Simulation summary

Compound & Space group & Theory & Result \\
\hline
Au4Ni & I4/mmm & DFT (r2SCAN) & volume of the conventional unit cell 160.9 Å³; number of atoms in the cell 10; volume per atom 16.09 Å³ \\
CaF2-type nickel disilicide & - & DFT (PBEsol) & unit-cell volume 156.5 Å³; number of formula units Z 4 \\
rock-salt cadmium selenide & - & hybrid DFT (HSE06) & unit cell volume (8 atoms) 184.0 Å³; volume per atom 22.99 Å³ \\
RuAl2Si & P42/mnm & DFT (r2SCAN) & volume of the unit cell 267.8 Å³; number of atoms in the cell 16 \\
TiGeO4 & Cmmm & r2SCAN+rVV10 & unit cell volume 117.8 Å³; number of atoms in the cell 12; volume per atom 9.820 Å³ \\
Sr$_{6}$AlFeO$_{2}$ & Fm$\bar{3}$m, cubic & MACE-MPA-0 (machine-learned potential) & unit cell volume 1132 Å³; number of formula units Z 4 \\
AlB3N4 & Pmm2 & DFT (LDA) & unit cell volume 77.25 Å³; number of formula units Z 1; volume per atom 9.657 Å³ \\
CoMnCrO$_{4}$ & Imma, orthorhombic & r2SCAN+U & unit cell volume 288.7 Å³; number of formula units Z 4 \\
fcc calcium & Fm$\bar{3}$m, cubic & MEAM (force field) & volume of the unit cell 173.8 Å³; number of atoms in the cell 4 \\
TmOs2Si2 & I4/mmm & DFT (r2SCAN) & volume of the conventional unit cell 163.7 Å³; number of atoms in the cell 10; volume per atom 16.37 Å³ \\
MoPdGa & P$\bar{6}$m2, hexagonal & SG4 & unit-cell volume (Z = 1) 44.07 Å³ \\
Ag$_{2}$MgPb & P6$_{3}$/mmc, hexagonal & DFT (PBE) & cell volume V (8 atoms) 186.1 Å³; volume per atom 23.26 Å³ \\